Calculated properties

Crystal, Space group, Theory, Result, observed
YbAlB4, Pbam, DFT (r2SCAN), energy above hull 0.0 meV/atom; cohesive energy 5.57 eV/atom; states at Fermi level 0.31 per eV per atom; unenhanced Sommerfeld coefficient 4.32 mJ/(mol K²); density 6.80 g/cm³; formation energy with spin-orbit coupling -0.520 eV/atom, Sommerfeld coefficient = 130.2 mJ/(mol K²) (α)
V3C, Pnma, PBEsol+DMFT, electronic heat capacity coefficient γ 10.216 mJ/(mol K²), -
CaAu2Sb2, P21/m, r2SCAN+rVV10, energy above hull 62 meV/atom; cohesive energy 3.59 eV/atom; states at Fermi level 0.17 per eV per atom; unenhanced Sommerfeld coefficient 2.05 mJ/(mol K²); density 9.05 g/cm³; formation energy with spin-orbit coupling -0.502 eV/atom, -
monoclinic cesium thallium zirconium bromide (CsTl2ZrBr8), No. 10, r2SCAN+rVV10, energy above hull 50 meV/atom; cohesive energy 3.31 eV/atom; states at Fermi level 0.04 per eV per atom; unenhanced Sommerfeld coefficient 1.3 mJ/(mol K²); density 5.33 g/cm³; formation energy with spin-orbit coupling -1.331 eV/atom, -